Simulation summary

PET-OMat-S (machine-learned potential) run on CoNi6Si7 (P4/mmm, No. 123) finished: formation energy per atom = -0.30 eV per atom
DFT-LDA run on MoS8Sn2W (P3m1, No. 156) (remark: doubtful: it includes the strain energy of another functional's geometry) finished: formation energy per atom = -0.52 eV per atom
r²SCAN+D3(BJ)-ATM run on Al3HfIr3Mg3Zr2 (Imm2, No. 44) finished: formation energy per atom = -0.73 eV per atom
TM run on Cs4BiSb3N4 (Cm) (remark: doubtful: it includes the strain energy of another functional's geometry) finished: formation energy per atom = -0.28 eV per atom
DFT (PBEsol) run on CPb2SiSn4 (I-4, No. 82) finished: formation energy per atom = 0.43 eV per atom
DFT (r2SCAN) run on Hf0.75Sc0.25B2 (P6/mmm, No. 191), random solid solution finished: formation energy per atom = -1.05 eV per atom
DFT-LDA run on Ba2HfOS3 (Immm) (remark: doubtful: it includes the strain energy of another functional's geometry) finished: formation energy per atom = -2.47 eV per atom
DFT (r2SCAN) run on Al4CoNiRh2 (P4mm, No. 99) finished: formation energy per atom = -0.88 eV per atom
DFT (r2SCAN) run on La2NiSr (C2/m, No. 12) finished: formation energy per atom = -0.08 eV per atom
DFT-LDA run on HfPd2P2 (P-3m1) finished: formation energy per atom = -0.84 eV per atom
PET-OMAD-S (machine-learned potential) run on C2SiSnTi4 (P-6m2, No. 187) finished: formation energy per atom = -0.85 eV per atom
DFT (r2SCAN) run on As3Cs2Mg2P3Zn6 (C2, No. 5), C2 ordering, 73% unlike pairs finished: formation energy per atom = -0.52 eV per atom
DFT (r2SCAN) run on Li5Pd4Pt (P4/m) finished: formation energy per atom = -0.41 eV per atom
GAM run on Cd4STe3 (P3m1) finished: formation energy per atom = -0.40 eV per atom
DFT (r2SCAN) run on ErGeRu (Pnma, No. 62) finished: formation energy per atom = -0.80 eV per atom
DFT (r2SCAN) run on MgPd3Zn2 (P4/mmm, No. 123) finished: formation energy per atom = -0.64 eV per atom
PET-MAD-S 1.6 (machine-learned potential) run on In3Ga2P2Bi3 (C2) finished: formation energy per atom = -0.15 eV per atom
DFT (r2SCAN) run on HfZr2 (P6/mmm) finished: formation energy per atom = -0.03 eV per atom
r²SCAN+rVV10 run on NaInSeS (I212121) finished: formation energy per atom = -1.01 eV per atom
r²SCAN+U run on Na5Np3O12 (P-62m, No. 189) finished: formation energy per atom = -2.55 eV per atom
r²SCAN+U run on FeO3Sc (Pnma, No. 62) finished: formation energy per atom = -2.77 eV per atom
DFT-LDA run on AlAsGa2N2 (P3m1, No. 156) finished: formation energy per atom = -0.59 eV per atom
rev-vdW-DF2 run on Rh7V (Fm-3m, No. 225) finished: formation energy per atom = -0.19 eV per atom
r²SCAN+rVV10 run on BaCl6Cs2Ge (P21/c, No. 14) finished: formation energy per atom = -2.10 eV per atom